Within HSE, Ti2YSr3O9 (#164) is found to have a theoretical band gap in one spin channel of 4.60 eV.
Within r2SCAN0, BiLaK2S4 (#10) is found to have a theoretical minimum direct band gap of 3.767 eV.
InFe2Sc2 (#12) was studied in r²SCAN, where its interband contribution to ε_2 at 0.5 eV equals 54, its interband contribution to ε_2 at 0.75 eV equals 39, its interband contribution to ε_2 at 1 eV equals 31, its interband contribution to ε_2 at 1.25 eV equals 26, its interband contribution to ε_2 at 1.5 eV equals 24 and its interband contribution to ε_2 at 2 eV equals 19.
Within HSE, MoW2Gd2O12 (#19) is found to have a theoretical minimum direct energy gap of 5.86 eV, a density ρ of 4.08 g/cm³ and an E_compound − E_competing phases of -20 meV per atom.
Within r2SCAN with HSE06 band edges, interstitial H in Sr6Pd5O15 (C2) is found to have a charge-state transition level (0/+1) referenced to the VBM of 1.71 eV, a charge-state transition level (0/+1) under the CBM of 0.84 eV, a charge-state transition level (−1/0) referenced to the VBM of 2.33 eV and a charge-state transition level (−1/0) under the CBM of 0.22 eV.
AlSi4C4N (#160) (gap: HSE06) was studied in the Bethe-Salpeter equation (on r2SCAN's bands), where its E_b^BSE (lowest singlet exciton) equals 0.196 eV, its energy spacing from the lowest singlet exciton (S_1) to the first nondark one equals 86 meV and its E(S_1) − E(T_1) equals 16.6 meV.
Y4AgAl3 (I4/mmm) was studied in r²SCAN, where its N(E) within ~0.2 eV of E_F equals 0.533 states/eV per atom.
scheelite-type MoBaO4 was studied in GW (G₀W₀@r2SCAN), where its theoretical E_gap equals 6.6 eV. Experiment gives it an optical gap of 4.3 eV (scheelite, powder, solid-state synthesis at 900 C, crystallite size 154 nm, UV-Vis absorption).